Simulation summary

## PdAuIn2 (Fm-3m), at the lattice parameters of PdNiIn2
LDA results
computed energy band gap: 0.0 eV

## Ge4Sn3C (Pm)
HSE06 results
computed energy band gap: 0.0 eV

## Cr3CoTe8 (C2/m), ultrathin sheet, 1 monolayer
HSE12s results
computed energy band gap: 0.0 eV

## NaHgAsS4 (I-4)
DD-r2SCANH with spin-orbit coupling results
computed energy band gap: 2.9 eV

## K2LiAs (R3m)
PBEsol results
remark: doubtful: two programs disagree under PBEsol
computed energy band gap: 0.3 eV

## HfCo3Si2 (P6/mmm)
r2SCAN results
computed energy band gap: 0.0 eV

## Ni7PdSe8 (P-3m1)
vdW-DF-cx results
computed energy band gap: 0.0 eV

## MgBeSi2P4 (I-4)
HSE06 results
computed energy band gap: 2.0 eV

## BaAu2BiAs (P21/m)
HSE06 results
computed energy band gap: 0.0 eV

## Hg2PbBi5 (Cm)
WC results
computed energy band gap: 0.0 eV

## Ba4Pa3VO12 (Im-3m)
HSE06 results
computed energy band gap: 0.2 eV

## Cs2BaSiO4 (P21/c)
HSE06 results
computed energy band gap: 5.1 eV